Simulation summary

r2SCAN with spin–orbit coupling predicts that p-type carriers in CaO6Pb2U (space group No. 14) has a max. power factor/τ (T = 300 K) of 9.9 ×10¹⁰ W/(m K² s), a max. power factor/τ (T = 600 K) of 21 ×10¹⁰ W/(m K² s) and a max. power factor/τ (T = 900 K) of 25 ×10¹⁰ W/(m K² s).
r2SCAN with spin–orbit coupling gives conduction electrons in diindium trisulfide (space group No. 36) a max. power factor/τ (T = 300 K) of 1.7 ×10¹⁰ W/(m K² s), a max. power factor/τ (T = 600 K) of 4.5 ×10¹⁰ W/(m K² s) and a max. power factor/τ (T = 900 K) of 7.4 ×10¹⁰ W/(m K² s).
r2SCAN with spin–orbit coupling gives conduction electrons in caesium hexachlorogermanate (space group No. 225) a max. power factor/τ (T = 300 K) of 3.1 ×10¹⁰ W/(m K² s), a max. power factor/τ (T = 600 K) of 8.3 ×10¹⁰ W/(m K² s) and a max. power factor/τ (T = 900 K) of 14 ×10¹⁰ W/(m K² s).
r2SCAN with spin–orbit coupling gives holes in 2H-SiC (space group P63mc) a peak τ-scaled power factor σS²/τ at 300 K under the constraint abs(S) ≥ 100 μV K⁻¹ of 11 ×10¹⁰ W/(m K² s).
r2SCAN with spin–orbit coupling predicts that electrons in Ag2MgGeSe4 (space group I-4) has a peak τ-scaled power factor σS²/τ at 300 K under the constraint abs(S) ≥ 100 μV K⁻¹ of 1.4 ×10¹⁰ W/(m K² s), a peak τ-scaled power factor σS²/τ at 600 K under the constraint abs(S) ≥ 100 μV K⁻¹ of 4.0 ×10¹⁰ W/(m K² s) and a peak τ-scaled power factor σS²/τ at 900 K under the constraint abs(S) ≥ 100 μV K⁻¹ of 17 ×10¹⁰ W/(m K² s).
r2SCAN with spin–orbit coupling predicts that conduction electrons in ordered Hf0.5Ti0.5O2 (space group No. 65) has a max. power factor/τ (T = 300 K) of 24 ×10¹⁰ W/(m K² s), a max. power factor/τ (T = 600 K) of 53 ×10¹⁰ W/(m K² s) and a max. power factor/τ (T = 900 K) of 69 ×10¹⁰ W/(m K² s).
HSE06 with spin–orbit coupling gives holes in K2TiF6 (space group P-3m1) (remark: The holes are so heavy that they may hop rather than move in bands, which the calculation assumes) a max. power factor/τ (T = 300 K) of 17 ×10¹⁰ W/(m K² s), a max. power factor/τ (T = 600 K) of 19 ×10¹⁰ W/(m K² s) and a max. power factor/τ (T = 900 K) of 20 ×10¹⁰ W/(m K² s).
r2SCAN with spin–orbit coupling predicts that conduction electrons in BaMgSi (space group No. 62) (remark: The undoped crystal's own electrons and holes change the coefficient by 10 μV/K or more up to 10¹⁸ per cm³ at 300 K, up to 10¹⁹ at 600 K and up to 10²⁰ at 900 K, and the second set's often at heavier doping and lower temperature too. Those values, of which some even have their sign reversed, hang on the gap, and on giving electrons and holes the same relaxation time. r2SCAN usually makes a gap too narrow. HSE06 gives these bands a gap of 0.37 eV) has a peak τ-scaled power factor σS²/τ at 300 K under the constraint abs(S) ≥ 100 μV K⁻¹ of 6.7 ×10¹⁰ W/(m K² s).
HSE06 with spin–orbit coupling predicts that electrons in Bi2Hg3S2Cl8 (space group C2/m) has a max. power factor/τ (T = 300 K) of 7.3 ×10¹⁰ W/(m K² s), a max. power factor/τ (T = 600 K) of 10 ×10¹⁰ W/(m K² s) and a max. power factor/τ (T = 900 K) of 9.8 ×10¹⁰ W/(m K² s).
HSE06 with spin–orbit coupling predicts that p-type carriers in potassium pentafluoroantimonate (space group No. 63) (remark: The holes are so heavy that they may hop rather than move in bands, which the calculation assumes) has a max. power factor/τ (T = 300 K) of 8.2 ×10¹⁰ W/(m K² s), a max. power factor/τ (T = 600 K) of 11 ×10¹⁰ W/(m K² s) and a max. power factor/τ (T = 900 K) of 11 ×10¹⁰ W/(m K² s).
r2SCAN with spin–orbit coupling gives p-type carriers in Ag2GeTe3 (space group No. 9) (remark: The undoped crystal's own electrons and holes change the coefficient by 10 μV/K or more up to 10¹⁹ per cm³ at 300 K, up to 10¹⁹ at 600 K and up to 10²⁰ at 900 K, and the second set's often at heavier doping and lower temperature too. Those values, of which some even have their sign reversed, hang on the gap, and on giving electrons and holes the same relaxation time. r2SCAN usually makes a gap too narrow. HSE06 gives these bands a gap of 0.27 eV) a max. power factor/τ (T = 300 K) of 5.8 ×10¹⁰ W/(m K² s), a max. power factor/τ (T = 600 K) of 18 ×10¹⁰ W/(m K² s) and a max. power factor/τ (T = 900 K) of 26 ×10¹⁰ W/(m K² s).
HSE06 with spin–orbit coupling gives p-type carriers in GeLa2MoO8 (space group No. 82) a max. power factor/τ (T = 300 K) of 17 ×10¹⁰ W/(m K² s), a max. power factor/τ (T = 600 K) of 19 ×10¹⁰ W/(m K² s) and a max. power factor/τ (T = 900 K) of 18 ×10¹⁰ W/(m K² s).
HSE06 with spin–orbit coupling predicts that conduction electrons in In2SSe2 (space group No. 12) has a max. power factor/τ (T = 300 K) of 6.1 ×10¹⁰ W/(m K² s), a max. power factor/τ (T = 600 K) of 17 ×10¹⁰ W/(m K² s) and a max. power factor/τ (T = 900 K) of 32 ×10¹⁰ W/(m K² s).
r2SCAN with spin–orbit coupling gives conduction electrons in thorium(IV) selenide (space group No. 62) (remark: The undoped crystal's own electrons and holes change the coefficient by 10 μV/K or more up to 10¹⁸ per cm³ at 900 K, and the second set's often at heavier doping and lower temperature too. Those values hang on the gap, and on giving electrons and holes the same relaxation time. r2SCAN usually makes a gap too narrow. HSE06 gives these bands a gap of 1.03 eV) a max. power factor/τ (T = 300 K) of 3.8 ×10¹⁰ W/(m K² s), a max. power factor/τ (T = 600 K) of 9.7 ×10¹⁰ W/(m K² s) and a max. power factor/τ (T = 900 K) of 16 ×10¹⁰ W/(m K² s).
r2SCAN with spin–orbit coupling predicts that p-type carriers in AgCuSiTe4Zn (space group No. 82) (remark: The undoped crystal's own electrons and holes change the coefficient by 10 μV/K or more up to 10¹⁹ per cm³ at 600 K and up to 10¹⁹ at 900 K, and the second set's often at heavier doping and lower temperature too. Those values, of which some even have their sign reversed, hang on the gap, and on giving electrons and holes the same relaxation time. r2SCAN usually makes a gap too narrow. HSE06 gives these bands a gap of 0.79 eV) has a max. power factor/τ (T = 300 K) of 6.0 ×10¹⁰ W/(m K² s), a max. power factor/τ (T = 600 K) of 23 ×10¹⁰ W/(m K² s) and a max. power factor/τ (T = 900 K) of 44 ×10¹⁰ W/(m K² s).
r2SCAN with spin–orbit coupling predicts that holes in GaH2(BH4) (space group C2/c) has a max. power factor/τ (T = 300 K) of 11 ×10¹⁰ W/(m K² s), a max. power factor/τ (T = 600 K) of 22 ×10¹⁰ W/(m K² s) and a max. power factor/τ (T = 900 K) of 27 ×10¹⁰ W/(m K² s).
HSE06 with spin–orbit coupling predicts that p-type carriers in GeK2Se3 (space group No. 2) has a max. power factor/τ (T = 300 K) of 11 ×10¹⁰ W/(m K² s), a max. power factor/τ (T = 600 K) of 16 ×10¹⁰ W/(m K² s) and a max. power factor/τ (T = 900 K) of 16 ×10¹⁰ W/(m K² s).
HSE06 with spin–orbit coupling gives conduction electrons in Ba3CrN3 (space group No. 176) a max. power factor/τ (T = 300 K) of 1.1 ×10¹⁰ W/(m K² s), a max. power factor/τ (T = 600 K) of 1.4 ×10¹⁰ W/(m K² s) and a max. power factor/τ (T = 900 K) of 1.7 ×10¹⁰ W/(m K² s).
r2SCAN with spin–orbit coupling gives p-type carriers in AsPSnZn (space group No. 24) (remark: The undoped crystal's own electrons and holes change the coefficient by 10 μV/K or more up to 10¹⁸ per cm³ at 900 K, and the second set's often at heavier doping and lower temperature too. Those values hang on the gap, and on giving electrons and holes the same relaxation time. r2SCAN usually makes a gap too narrow. HSE06 gives these bands a gap of 1.13 eV) a max. power factor/τ (T = 300 K) of 11 ×10¹⁰ W/(m K² s), a max. power factor/τ (T = 600 K) of 36 ×10¹⁰ W/(m K² s) and a max. power factor/τ (T = 900 K) of 68 ×10¹⁰ W/(m K² s).
HSE06 with spin–orbit coupling predicts that electrons in K4PbF6 (space group R-3c) (remark: The electrons are so heavy that they may hop rather than move in bands, which the calculation assumes) has a max. power factor/τ (T = 300 K) of 9.7 ×10¹⁰ W/(m K² s), a max. power factor/τ (T = 600 K) of 8.1 ×10¹⁰ W/(m K² s) and a max. power factor/τ (T = 900 K) of 6.4 ×10¹⁰ W/(m K² s).
HSE06 with spin–orbit coupling gives p-type carriers in zinc-blende cadmium monoxide a max. power factor/τ (T = 300 K) of 20 ×10¹⁰ W/(m K² s), a max. power factor/τ (T = 600 K) of 53 ×10¹⁰ W/(m K² s) and a max. power factor/τ (T = 900 K) of 85 ×10¹⁰ W/(m K² s).
r2SCAN with spin–orbit coupling gives conduction electrons in O6PdSr2Ti (space group No. 87) (remark: The undoped crystal's own electrons and holes change the coefficient by 10 μV/K or more up to 10¹⁸ per cm³ at 900 K, and the second set's often at heavier doping and lower temperature too. Those values hang on the gap, and on giving electrons and holes the same relaxation time. r2SCAN usually makes a gap too narrow. HSE06 gives these bands a gap of 2.27 eV) a peak τ-scaled power factor σS²/τ at 300 K under the constraint abs(S) ≥ 100 μV K⁻¹ of 25 ×10¹⁰ W/(m K² s).
HSE06 with spin–orbit coupling predicts that conduction electrons in N2SeTe2Y4 (space group No. 12) has a max. power factor/τ (T = 300 K) of 13 ×10¹⁰ W/(m K² s), a max. power factor/τ (T = 600 K) of 26 ×10¹⁰ W/(m K² s) and a max. power factor/τ (T = 900 K) of 33 ×10¹⁰ W/(m K² s).
HSE06 with spin–orbit coupling gives p-type carriers in CdHg2S3 (space group No. 36) a max. power factor/τ (T = 300 K) of 8.9 ×10¹⁰ W/(m K² s), a max. power factor/τ (T = 600 K) of 28 ×10¹⁰ W/(m K² s) and a max. power factor/τ (T = 900 K) of 50 ×10¹⁰ W/(m K² s).
r2SCAN with spin–orbit coupling predicts that conduction electrons in ordered BeGe0.5Si0.5P2 (space group No. 82) (remark: The undoped crystal's own electrons and holes change the coefficient by 10 μV/K or more up to 10¹⁸ per cm³ at 900 K, and the second set's often at heavier doping and lower temperature too. Those values hang on the gap, and on giving electrons and holes the same relaxation time. r2SCAN usually makes a gap too narrow. HSE06 gives these bands a gap of 1.55 eV) has a peak τ-scaled power factor σS²/τ at 300 K under the constraint abs(S) ≥ 100 μV K⁻¹ of 2.3 ×10¹⁰ W/(m K² s) and a peak τ-scaled power factor σS²/τ at 600 K under the constraint abs(S) ≥ 100 μV K⁻¹ of 7.3 ×10¹⁰ W/(m K² s).
HSE06 with spin–orbit coupling predicts that conduction electrons in AuMgO2 (space group No. 65) has a max. power factor/τ (T = 300 K) of 32 ×10¹⁰ W/(m K² s), a max. power factor/τ (T = 600 K) of 45 ×10¹⁰ W/(m K² s) and a max. power factor/τ (T = 900 K) of 47 ×10¹⁰ W/(m K² s).
r2SCAN with spin–orbit coupling gives electrons in Zn4P6ON12 (space group I-43m) a max. power factor/τ (T = 300 K) of 9.6 ×10¹⁰ W/(m K² s), a max. power factor/τ (T = 600 K) of 16 ×10¹⁰ W/(m K² s) and a max. power factor/τ (T = 900 K) of 17 ×10¹⁰ W/(m K² s).
r2SCAN with spin–orbit coupling predicts that p-type carriers in AgSSb (space group No. 62) (remark: The undoped crystal's own electrons and holes change the coefficient by 10 μV/K or more up to 10¹⁸ per cm³ at 300 K, up to 10¹⁹ at 600 K and up to 10²⁰ at 900 K, and the second set's often at heavier doping and lower temperature too. Those values, of which some even have their sign reversed, hang on the gap, and on giving electrons and holes the same relaxation time. r2SCAN usually makes a gap too narrow) has a max. power factor/τ (T = 300 K) of 7.1 ×10¹⁰ W/(m K² s), a max. power factor/τ (T = 600 K) of 21 ×10¹⁰ W/(m K² s) and a max. power factor/τ (T = 900 K) of 37 ×10¹⁰ W/(m K² s).
r2SCAN with spin–orbit coupling predicts that holes in HfW2O8 (space group P213) (remark: The holes are so heavy that they may hop rather than move in bands, which the calculation assumes) has a max. power factor/τ (T = 300 K) of 9.4 ×10¹⁰ W/(m K² s), a max. power factor/τ (T = 600 K) of 8.9 ×10¹⁰ W/(m K² s) and a max. power factor/τ (T = 900 K) of 7.6 ×10¹⁰ W/(m K² s).
r2SCAN with spin–orbit coupling gives p-type carriers in CdGaSSb (space group No. 160) (remark: The undoped crystal's own electrons and holes change the coefficient by 10 μV/K or more up to 10¹⁸ per cm³ at 600 K and up to 10¹⁹ at 900 K, and the second set's often at heavier doping and lower temperature too. Those values hang on the gap, and on giving electrons and holes the same relaxation time. r2SCAN usually makes a gap too narrow. HSE06 gives these bands a gap of 0.68 eV) a peak τ-scaled power factor σS²/τ at 600 K under the constraint abs(S) ≥ 100 μV K⁻¹ of 9.3 ×10¹⁰ W/(m K² s) and a peak τ-scaled power factor σS²/τ at 900 K under the constraint abs(S) ≥ 100 μV K⁻¹ of 18 ×10¹⁰ W/(m K² s).
r2SCAN with spin–orbit coupling predicts that p-type carriers in BiCuS4Zr (space group No. 74) (remark: The undoped crystal's own electrons and holes change the coefficient by 10 μV/K or more up to 10¹⁹ per cm³ at 600 K and up to 10²⁰ at 900 K, and the second set's often at heavier doping and lower temperature too. Those values, of which some even have their sign reversed, hang on the gap, and on giving electrons and holes the same relaxation time. r2SCAN usually makes a gap too narrow. HSE06 gives these bands a gap of 0.87 eV) has a max. power factor/τ (T = 300 K) of 7.0 ×10¹⁰ W/(m K² s), a max. power factor/τ (T = 600 K) of 17 ×10¹⁰ W/(m K² s) and a max. power factor/τ (T = 900 K) of 24 ×10¹⁰ W/(m K² s).
r2SCAN with spin–orbit coupling gives p-type carriers in Ca3F2O12Ta4 (space group No. 166) a max. power factor/τ (T = 300 K) of 19 ×10¹⁰ W/(m K² s), a max. power factor/τ (T = 600 K) of 34 ×10¹⁰ W/(m K² s) and a max. power factor/τ (T = 900 K) of 38 ×10¹⁰ W/(m K² s).